DFT results

When H_{i} in Sm(SeO3)Cl in Pnma is calculated with r2SCAN with HSE06 band edges (remark: 4f levels left out), the E(0/+1) - E_VBM is 3.51 eV, the donor ionization energy (0/+1) is 2.53 eV, the acceptor ionization energy (-1/0) is 3.80 eV and the E_CBM - E(-1/0) is 2.24 eV.
When V_{Ge} in Cu2CdGeSeS3 in Cm is calculated with r2SCAN with HSE06 band edges, the E(+1/+2) - E_VBM is 0.47 eV and the E_CBM - E(+1/+2) is 0.94 eV.